Simulation summary

Compound	Space group	Case	Functional	Result
La0.875Sc0.125VO4	I41/amd	random solid solution	DFT (r2SCAN)	mean nearest-neighbour La–O distance 2.51 angstrom; mean nearest-neighbour Sc–O distance 2.31 angstrom
Mg0.875Zn0.125SiP2	I-42d	random solid solution	DFT (r2SCAN)	mean nearest-neighbour Mg–P distance 2.53 angstrom; mean nearest-neighbour Zn–P distance 2.42 angstrom
Ni0.75Mn0.25MoO4	P2/c	random solid solution	r2SCAN+U	mean nearest-neighbour Ni–O distance 2.07 angstrom; mean nearest-neighbour Mn–O distance 2.13 angstrom
SrMo0.5Cr0.5O4	I41/a	random solid solution	DFT (r2SCAN)	mean nearest-neighbour Mo–O distance 1.77 angstrom; mean nearest-neighbour Cr–O distance 1.65 angstrom